DFT results

When the nickel tungsten selenide Ni<sub>2</sub>WSe<sub>4</sub> in I-42m, no. 121 is calculated with r²SCAN+rVV10, the nearest-neighbour Ni–Se distance is 2.35 angstrom and the nearest-neighbour W–Se distance is 2.37 angstrom.
When diffusion of the Y<sub>Ga</sub>-V<sub>Ga</sub> complex in gallium arsenide (GaAs) (zinc-blende, charge state -3) is calculated with RPA+ on HSE06's orbitals (remark: this method missed its lab check), the ΔE<sub>m</sub> for three-dimensional migration is 2.35 eV.
We ran r²SCAN shifted to the HSE06 gap on β-plutonium sesquioxide and found that its static refractive index n(0) is 2.66, its ε<sub>∞</sub> is 7.08, its refractive index at 589 nm is 3.37, its Δn(λ → ∞) is 0.077, its birefringence at a wavelength of 589 nm is 0.163 and its direct absorption onset at α = 1 μm⁻¹ is 2.25 eV. In experiments on Pu2O3 (phase not stated), the refractive index is 2.44 (at 671 nm).
When a vacancy on the Al sublattice (V<sub>Al</sub>) in indium aluminum phosphide InAl<sub>3</sub>P<sub>4</sub> in P-43m, no. 215 (at the defect's most favorable μ limit) is calculated with r²SCAN with HSE06 band edges, the charge-state +3 formation energy (E<sub>F</sub> at the VB maximum) is 1.11 eV, the charge-state +2 formation energy (E<sub>F</sub> at the VB maximum) is 1.83 eV, the charge-state +1 formation energy (E<sub>F</sub> at the VB maximum) is 2.27 eV, the charge-state 0 formation energy (E<sub>F</sub> at the VB maximum) is 3.84 eV, the charge-state -1 formation energy (E<sub>F</sub> at the VB maximum) is 4.74 eV and the charge-state -2 formation energy (E<sub>F</sub> at the VB maximum) is 6.09 eV.
When Cu<sub>2</sub>MgSiS<sub>4</sub> in Pmn2<sub>1</sub>, no. 31 is calculated with DFT-r2SCAN, the piezoelectric stress coefficient e<sub>33</sub> maximized over crystal orientation is 0.37 C/m², the max. longitudinal piezo coefficient d is 4.0 pC/N, the max. shear d coefficient is 5.7 pC/N, the hydrostatic d coefficient magnitude is 0.2 pC/N, the longitudinal piezoelectric g constant maximised over direction is 52.4 mV m/N and the maximum k_t² is 1.2 %.
When intermetallic Sc<sub>2</sub>ZrRu in Imm2, no. 44 is calculated with DFT-r2SCAN, the nearest-neighbour Zr–Ru distance is 2.61 angstrom and the nearest-neighbour Sc–Ru distance is 2.67 angstrom.
When cubic LuPd(110) on a cubic Lu<sub>2</sub>O<sub>3</sub>(110) substrate is calculated with r²SCAN+rVV10 with HSE06 band edges (remark: this method failed a lab check: a barrier's change between two metals on one substrate), the E<sub>c</sub> − E<sub>F</sub> at the interface is 1.03 eV and the E<sub>F</sub> − E<sub>v</sub> at the interface is 4.69 eV.
When intermetallic IrCuGaAl in Cmme, no. 67 is calculated with PET-OMat-S (machine-learned potential), the B<sub>0</sub> is 169 GPa.
We ran r²SCAN with HSE06 band edges on Ga<sub>2</sub>AsP(001) covered by NiSb (remark: this method failed a lab check: a barrier's change between two contacts on one III–V crystal; this method failed a lab check: a barrier's change between two nitrides or other such compounds on Si or Ge) and found that its E<sub>c</sub> − E<sub>F</sub> at the interface is 1.18 eV and its E<sub>F</sub> − E<sub>v</sub> at the interface is 0.628 eV.
We ran r²SCAN+SOC on SrIrZn2 in R3m and found that its formation energy from the elements is -0.33 eV/atom.
We ran OFR2 on the iron nickel mercury nitride FeNi<sub>2</sub>HgN in P4/mmm, no. 123 (same cell size and shape as FeNi<sub>2</sub>ZnN) (remark: doubtful: a control may not isolate what it is meant to, or may not be quite as described) and found that its DOS within ~0.2 eV of E<sub>F</sub> is 0.773 states/eV per atom, its spin polarization near the Fermi level is -45.19 % and its maximum atom-resolved spin moment is 2.146 μ_B.
We ran DFT-r2SCAN on the barium calcium copper oxide Ba<sub>4</sub>CaCu<sub>3</sub>O<sub>9</sub> in Pm-3n, no. 223 and found that its average Bader charge of Ba is 1.54 e, its average Bader charge of Ca is 1.54 e, its average Bader charge of Cu is 1.06 e and its average Bader charge of O is -1.21 e.